With r2SCAN meta-GGA, we obtain for substitutional N at the SiO2/Si(111) interface, Si site, abrupt interface model (incorporated dose: 0.65x10^14 at/cm2) (remark: another sort of site lies lower; includes band bending; an idealized interface; this method failed its lab check) a potential step from the dopant (rise of SiO2's bands against Si's) of -0.08 eV.
With HSE06 hybrid DFT, we obtain for substitutional Al at the SiO2/Si(111) interface, Si site, abrupt interface model (incorporated dose: 1.95x10^14 at/cm2) (remark: a nearly equal site gives another shift; includes band bending; this method puts another site lower; a lone dopant may differ; an idealized interface; this method failed its lab check) a potential step from the dopant (rise of SiO2's bands against Si's) of 1.77 eV.